Al5Ag7Ca (space group Imm2, #44) / r2SCAN / mean Bader charge (Ca): 1.40 e / mean Bader charge (Ag): -0.75 e / mean Bader charge (Al): 0.77 e
Ag2CeGe2 (space group I4/mmm, #139) / r2SCAN / permittivity at 633 nm (ε1): 0.31 / permittivity at 633 nm (ε2): 18
BiSrO3 (space group C2/m, #12), hole carriers / HSE06+SOC / Seebeck coefficient at 600 K (doping 1e+18 per cm³): 695 μV/K / Seebeck coefficient at 600 K (doping 1e+19 per cm³): 497 μV/K / Seebeck coefficient at 600 K (doping 1e+20 per cm³): 300 μV/K / Seebeck coefficient at 600 K (doping 1e+21 per cm³): 112 μV/K
AlInS3 (space group Cmc21, #36) / r2SCAN+rVV10 / bulk modulus: 40 GPa
In2AuPt2 (space group P4/mbm, #127) / r2SCAN / width of hyperbolic range: 0.00 eV / mean interband ε2 from 800 to 2500 nm: 29
V3Cr2Pd (space group P4/mmm) / r2SCAN / interband ε2 (0.5 eV): 91 / interband ε2 (0.75 eV): 62 / interband ε2 (1 eV): 41 / interband ε2 (1.25 eV): 30 / interband ε2 (1.5 eV): 29 / interband ε2 (2 eV): 25
CaGa2Sb2O7 (space group R32) / evGW0@r2SCAN / calculated band gap: 5.3 eV
Al3Zr5Mg (space group P63/mcm, #193) / r2SCAN / elastic constant (C11): 191 GPa / elastic constant (C12): 77.4 GPa / elastic constant (C13): 42.5 GPa / elastic constant (C33): 204 GPa / elastic constant (C44): 61.3 GPa
Sn4InMg3Sr2 (space group P-4m2, #115) / r2SCAN / states at Fermi level with spin-orbit coupling: 0.18 per eV per atom
Bi2PuLi2Na (space group P-3m1, #164) / r2SCAN+rVV10 / sizes of spin moments (with spin-orbit coupling, Pu): 4.98 μB
vanadia (V2O5) (space group P21/c, #14) / r2SCAN+U / density: 3.22 g/cm³ / energy above competing phases: 15 meV/atom [experiment: V2O5 (orthorhombic, Pmmn): density = 3.352 g/cm³ (298 K)]
Sc2TiRh3 (space group P4/mmm) / r2SCAN / width of hyperbolic range: 0.00 eV / mean interband ε2 from 800 to 2500 nm: 36
AsCl2Br (space group P1) / r2SCAN / hole mass (harmonic mean over directions): 1.109 m_e
TaRu4Ti3 (space group Pmmm, #47) / WC (remark: doubtful: it includes the strain energy of another functional's geometry) / energy of formation: -0.7 eV per atom
Hg2PCl2 (space group C2/m) / HSE06 / electronic permittivity: 5.85 / refractive index: 2.42 / birefringence: 0.121 / reflectance below the gap: 0.172 / electronic polarisability: 17.4 Å³ per formula unit
Co2Ni3Cu2 (space group I4mm) / PET-OMat-S (machine-learned potential) / bulk modulus: 178 GPa
Sc2ZrRh (space group Imm2) / r2SCAN / electrons per atom (filled shells, Sc 3d): 1.8 / band centre from the Fermi level (filled shells, Sc 3d): -1.56 eV / electrons per atom (filled shells, Zr 4d): 3.2 / band centre from the Fermi level (filled shells, Zr 4d): -1.74 eV / electrons per atom (filled shells, Rh 4d): 8.4 / band centre from the Fermi level (filled shells, Rh 4d): -3.04 eV
ScDyCaSe4 (space group Pnma, #62) / r2SCAN, quasi-harmonic to first order / mean linear thermal expansion at 300 K by r2SCAN: 12.3 10⁻⁶/K / mean linear thermal expansion from 300 to 1000 K by r2SCAN: 12.8 10⁻⁶/K / mean Grüneisen parameter at 300 K by r2SCAN: 1.402 / thermal pressure coefficient at 300 K by r2SCAN: 2.18 MPa/K
hafnium on top of 4H-SiC(000-1) / r2SCAN / interface energy: -0.65 J/m²
Zn4Cu5Pd (space group C2/m, #12) / r2SCAN / elastic constant (C11): 218 GPa / elastic constant (C12): 129 GPa / elastic constant (C13): 84.4 GPa / elastic constant (C22): 169 GPa / elastic constant (C23): 128 GPa / elastic constant (C33): 211 GPa
Ca2TeF2 (space group I4/mmm, #139) / r2SCAN / volume: 20 Å³ per atom
NbMoN2 (space group P-6m2) / r2SCAN / bulk modulus: 349 GPa
Zr5YO12 (space group P1, #1) / r2SCAN / effective density of valence states at 300 K: 1.3e+20 per cm³ / distance to the next valence band of its spin: 0.11 eV / distance to the valence top of the other spin: 0.07 eV
SrAl2H2 (space group P-3m1), (11-20) surface, 11.3 Å film / HSE06 (remark: doubtful: it includes the strain energy of another functional's geometry) / surface energy: 1.2 J/m²